Computed values

- BaLu2Se4 [Fd-3m]: HSE06 volume of the conventional unit cell (56 atoms) 1840 Å³
- Cl5 Mg1 Na1 Rb2 [#36]: r²SCAN+rVV10 volume of the conventional unit cell (Z = 4) 988.2 Å³, volume per atom 27.45 Å³
- LaZnGa3 [I4mm]: HSE06 volume of the conventional unit cell (Z = 2) 200.7 Å³
- Bi1 O6 Pb2 Sc1 [#38]: SevenNet-0+D3(BJ) (machine-learned potential) volume of the conventional unit cell 298.5 Å³, number of atoms in the cell 20
- Ge4 Hf3 Nb1 Ta4 [#38]: PBEsol volume of the conventional unit cell 423.4 Å³, number of formula units Z 2
- In2 O7 V2 [#227]: r²SCAN+U volume of the conventional unit cell (88 atoms) 953.9 Å³
- Bi1 In1 O6 Sb1 [#102]: r2SCAN volume of the conventional unit cell (18 atoms) 238.5 Å³
- In1 Sn1 [#221]: vdW-DF3-opt2 volume of the conventional unit cell (Z = 1) 53.97 Å³
- Co2 Nb2 Ta1 Zr1 [#42]: r2SCAN volume of the conventional unit cell 383.0 Å³, number of atoms in the cell 24
- Nb2 Se1 [#129]: r²SCAN+rVV10 volume of the conventional unit cell (Z = 2) 114.1 Å³
- S1 Sc1 Se1 Zr1 [#160]: r2SCAN volume of the conventional unit cell (hexagonal axes) 227.3 Å³, number of atoms in the cell 12
- TiSi2O6 [C222]: PBEsol volume of the conventional unit cell 283.4 Å³, number of formula units Z 2
- B2 ScCu: r²SCAN+rVV10 volume of the conventional unit cell (Z = 1) 33.52 Å³, volume per atom 16.76 Å³
- ZnHgSSe [P2/m]: PBEsol volume of the conventional unit cell 156.8 Å³, number of formula units Z 2
- Pb1 S1 Se1 Sn2 Te1 [#107]: PBEsol volume of the conventional unit cell (12 atoms) 333.9 Å³, volume per atom 27.83 Å³
- Ag2 Eu1 Si2 [#69]: MACE-MPA-0 (machine-learned potential) volume of the conventional unit cell 397.5 Å³, number of formula units Z 4
- Cu4 Si4 Tm3 [#71]: r2SCAN volume of the conventional unit cell (Z = 2) 354.4 Å³
- Ni5 Te8 [#12]: PET-OMat-S (machine-learned potential) volume of the conventional unit cell 559.4 Å³, number of formula units Z 2
- AlCu [Pm-3m]: PBEsol volume of the conventional unit cell 25.96 Å³, number of atoms in the cell 2, volume per atom 12.98 Å³
- NiAuIn [Imma]: r2SCAN volume of the conventional unit cell 220.2 Å³, number of atoms in the cell 12
- Al3 Ni1 Rh1 [#156]: PET-OMat-S (machine-learned potential) volume of the conventional unit cell (Z = 1) 73.80 Å³
- As1 Sn3 V12 [#47]: r2SCAN volume of the conventional unit cell (16 atoms) 235.0 Å³, volume per atom 14.69 Å³
- ordered CdTe$_{0.8}$S$_{0.2}$ [#160]: r²SCAN+rVV10 volume of the conventional unit cell (hexagonal axes, 30 atoms) 978.9 Å³
- Ge1 Si1 [#187]: GFN1-xTB (tight binding) volume of the conventional unit cell 185.4 Å³, number of formula units Z 4
- O6 Pb2 Pd1 [#58]: r2SCAN volume of the conventional unit cell (18 atoms) 246.4 Å³
- Bi2 Fe1 Y6 [#189]: r²SCAN+rVV10 volume of the conventional unit cell (Z = 1) 252.5 Å³, volume per atom 28.05 Å³
- Pb2TiO4 [I4/mmm]: PBEsol volume of the conventional unit cell (14 atoms) 193.5 Å³
- ζ-Ta$_{4}$C$_{3}$: r2SCAN volume of the conventional unit cell (hexagonal axes) 257.8 Å³, number of formula units Z 3, volume per atom 12.28 Å³
- Al2 Ca2 Cu5 [#123]: r2SCAN volume of the conventional unit cell 155.2 Å³, number of atoms in the cell 9, volume per atom 17.24 Å³
- Ba2 N2 Ru1 [#139]: r2SCAN volume of the conventional unit cell (10 atoms) 226.8 Å³, volume per atom 22.68 Å³
- B3 C1 Nb3 [#63]: r2SCAN volume of the conventional unit cell 293.4 Å³, number of formula units Z 4
- C1 Ge1 Si1 Sn1 [#25]: MACE-MPA-0 (machine-learned potential) (remark: doubtful: it relaxed to a cell whose proportions differ from the given one's by over 8%) volume of the conventional unit cell (4 atoms) 72.53 Å³, volume per atom 18.13 Å³